Computed values

At the r2SCAN level, CaAgI₂Br [C2] shows a mean electronic dielectric constant ε_∞ of 4.161 and a directionally averaged long-wavelength refractive index of 2.040.

At the r2SCAN level, Si₅Ge₃Sn₂ [Cm] (+1.5% uniaxial strain along [001]) shows a lattice parameter a of 13.44 Å, a b-axis length of 4.030 Å, a unit-cell edge length c of 10.05 Å, a ρ_calc of 4.189 g/cm³, an average nearest-neighbor distance of 2.434 Å and a shortest Sn–X distance (X in the first shell) of 2.589 Å.

According to PBEsol, Nb₆Pt₇ [R3̄m] has a mean density of states in a window of roughly ±0.4 eV centred on E_F of 0.849 states/eV per atom.

According to r2SCAN+rVV10, tetragonal AlGaAs₂(112) [zincblende (110)]/pyrochlore La₂Zr₂O₇(110) has a separation work of 0.954 J/m2, a minimum distance across the interface d_min of 1.77 Å and an interface dipole of 1.74 eV.

At the r2SCAN+U level, Cu₂O(SeO₄) [C2/m] shows an atomic volume of 12.7 Å³ per atom.

At the r2SCAN level, FeHf2ZrN5 [Cmc21] shows an enthalpy of formation of -1.44 eV per atom.

According to r2SCAN, Er2FeGa8 [P4/mmm] has a stiffness coefficient c11 of 160 GPa, a stiffness coefficient c12 of 30.7 GPa, a stiffness coefficient c13 of 48.0 GPa, a stiffness coefficient c33 of 159 GPa, a stiffness coefficient c44 of 50.4 GPa and a stiffness coefficient c66 of 46.5 GPa.

According to HSE06, K₂LiRhBr₆ [P3̄m1] has a calculated smallest direct gap of 2.90 eV and a calculated E_g^SOC of 2.80 eV.

According to MACE-MPA-0 (machine-learned potential), In2Se [P-3m1] (-1% biaxial strain in the (11-20) plane) has a lowest ω_opt(Γ) (< 0 if imaginary) of 63.93 cm-1.

According to PBEsol, LaPt₂Al₂ [P4/mmm] has an electrical resistivity at 300 K of 21.7 micro-ohm cm.

According to r2SCAN, ScMnGa₂ [Cmcm] has a bare intraband plasma frequency ħω_p of 3.90 eV, a minimum Drude plasma frequency over polarization directions of 3.49 eV, a lowest plasmon energy of 14.51 eV, a −ε_1/ε_2 at 633 nm of 0.07, a fraction of incident sunlight absorbed by an opaque specimen of 45 % and a T_vis of a 10 nm film of 24 %.

At the r2SCAN level, VMo5Rh6 [Immm] shows a main component V_zz of the EFG tensor at V of 1.60 ×10²¹ V/m², an EFG asymmetry parameter η at the V site of 0.09, a modulus of the vanadium nuclear quadrupole coupling e²Qq/h of 2.01 MHz and a frequency of the uppermost V NQR line of 0.430 MHz.

At the r2SCAN level, Ba₃In₂Ga₂ [C2/m] shows an average Bader volume of Ba of 32.4 Å3, an average Bader volume of In of 44.9 Å3 and an average Bader volume of Ga of 30.0 Å3.

At the r2SCAN+rVV10 level, Rb₂ThSe₃ [C2/m] shows a Rb 4p orbital occupancy per atom of 6.0, a band center ε_4p − E_VBM of occupied Rb states of -9.96 eV, a Th 6d orbital occupancy per atom of 2.2, a Th 5f orbital occupancy per atom of 0.6, a band center ε_5f − E_VBM of occupied Th states of -0.52 eV and a Se 4p orbital occupancy per atom of 4.8.

According to HSE06, Ca₂AgF₆ [P1̄] has a clamped-ion dielectric permittivity ε(∞) of 2.47, an optical refractive index of 1.57, a birefringence of 0.183, an optical reflectivity at photon energies below E_g of 0.049 and a clamped-ion polarisability of 9.61 Å³ per formula unit.

According to r2SCAN, SrGe2O5 [P-1] has a modulus of rigidity (G) of 58.3 GPa, a Young's modulus of 151 GPa, a Poisson ratio of 0.29, a ρ_calc of 5.43 g/cm³, a hydrostatic bulk modulus of 108 GPa and a universal anisotropy index (5G_V/G_R + K_V/K_R − 6) of 2.7.

At the r2SCAN+rVV10 level, Sr₂Al₂Br [R3̄m] shows a ρλ along the worst axis of 89.5 ×10⁻¹⁶ Ω m².

According to DD-RSH-CAM, Cu on In's site in zinc-blende InP [F-43m] (remark: further charges may be stable) has a luminescence band width at 300 K for capture of a hole by the defect with charge -2 of 0.24 eV.

According to r2SCAN, BaV₂SiO₈ [C2/m] has a main component V_zz of the EFG tensor at Ba of -13.7 ×10²¹ V/m², an EFG asymmetry parameter η at the Ba site of 0.11, a modulus of the barium nuclear quadrupole coupling e²Qq/h of 78.4 MHz, a frequency of the uppermost Ba NQR line of 39.3 MHz, a main component V_zz of the EFG tensor at V of 0.64 ×10²¹ V/m² and an EFG asymmetry parameter η at the V site of 0.03.

According to linear response in r2SCAN, ScHf₃N₄ [R3̄m] has a dimensionless e-ph coupling constant of 0.76.

According to r2SCAN, Ta4GaC2As [P-6m2] has an average Bader volume of Ta of 13.1 Å3, an average Bader volume of Ga of 19.3 Å3, an average Bader volume of C of 11.5 Å3 and an average Bader volume of As of 19.2 Å3.

At the HSE06 level, P on Ta's site in Ta3N5 [Cmcm] (site 8f at 0 0.13 0.56) shows a (+4/+3) defect level above the top of the valence band of 1.03 eV and a (+4/+3) defect level below the bottom of the conduction band of 1.20 eV.

At the r2SCAN level, Ta4ZnGe [P4/mcc] shows a DOS at the Fermi level (SOC included) of 0.58 per eV per atom.

At the r2SCAN level, MnNi₂Cu [P4/mmm] shows a net spin moment of 1.19 Bohr magnetons per atom.